SrPdRhO$_6$ (space group No. 149)
functional: r2SCAN and HSE06
remark: signs depend on the cell's orientation
piezoelectric stress coefficient e$_{14}$: -0.18 C/m2
piezoelectric stress coefficient e$_{22}$: -0.13 C/m2

Ga$_2$TeS$_2$ (space group No. 109)
functional: DD-RSH-CAM with spin-orbit coupling
calculated bandgap difference (lowest direct − fundamental, DD-RSH-CAM): 0.07 eV

KCl(100) (Fm$\bar{3}$m)/SnO(001) (P4/nmm) interface
functional: r2SCAN+rVV10 with HSE06 band edges
valence-band offset (film minus the substrate): -2.96 eV
conduction-band offset (film minus the substrate): 3.39 eV

MgTi$_2$N$_3$ (space group No. 70)
functional: DFT (r2SCAN)
theoretical density: 4.68 g/cm3
E$_{hull}$ (compound itself excluded from the hull): -1 meV per atom
E$_{coh}$ per atom: 5.94 eV/atom
D(E$_F$): 0.29 per eV per atom

2H-WSe2 (space group P63/mmc), N on Se's site next to a vacancy of W
functional: hybrid DFT (HSE06)
(-/2-) thermodynamic transition level above the valence band edge: 0.83 eV
(-/2-) thermodynamic transition level below the conduction band edge: 0.61 eV
(2-/3-) thermodynamic transition level above the valence band edge: 1.24 eV
(2-/3-) thermodynamic transition level below the conduction band edge: 0.21 eV

TlCaVCl$_6$ (space group No. 149)
functional: r2SCAN+U+rVV10
average electron effective mass: 18.00 mₑ

W (space group Pm-3n)
functional: DFT (r2SCAN)
mean linear thermal expansivity at 1000 K: 4.5 ×10⁻⁶ K⁻¹
mean linear thermal expansivity at 1300 K: 4.5 ×10⁻⁶ K⁻¹

MnNi10 (space group C2/m)
functional: DFT-PBEsol
N(E) within ~0.4 eV of E$_F$: 1.438 states/eV per atom
degree of spin polarisation around E$_F$: -39.38 %
max. atomic spin moment m$_s$: 3.031 μB

NaLi$_3$NiTeO$_6$ (space group No. 5)
functional: r2SCAN+U
Bader partial charge averaged over Na sites: 0.85 e
Bader partial charge averaged over Li sites: 0.91 e
Bader partial charge averaged over Ni sites: 1.29 e
Bader partial charge averaged over Te sites: 3.34 e
Bader partial charge averaged over O sites: -1.37 e

Sr$_2$HgNpS$_5$ (space group No. 36)
functional: r2SCAN+rVV10
NN Hg–S separation: 2.42 angstrom
NN Np–S separation: 2.64 angstrom
NN Sr–S separation: 3.00 angstrom

C$_4$H$_8$Cl$_2$GeO$_2$ (space group No. 15)
functional: r2SCAN+rVV10
ΔE$_{hull}$: 179 meV per atom
E$_{coh}$ per atom: 4.10 eV/atom
theoretical density: 2.06 g/cm3

CuNbO$_3$ (space group No. 12), H in an interstitial position
functional: r2SCAN with HSE06 band edges
number of unpaired electrons per defect of charge +1: 0.00
number of unpaired electrons per defect of charge 0: 1

TiGe3C4 (space group P3m1)
functional: GFN1-xTB (tight binding)
lowest q = 0 optical phonon frequency ν$_{opt}$ (minus sign if imaginary): 86.77 cm^-1

La$_2$In (space group No. 187)
functional: DFT (r2SCAN)
magnetization M: 0.00 Bohr magnetons per atom

V$_4$C (space group No. 141)
functional: DFT (r2SCAN)
perceptual lightness L*: 80
CIELAB a*: 1
b* (CIELAB color): -1
CIELAB chroma C*: 1

C$_{11}$H$_{19}$Cl$_2$FeN$_2$PS (space group No. 2)
functional: r2SCAN+rVV10
ΔH$_f$: -0.24 eV/atom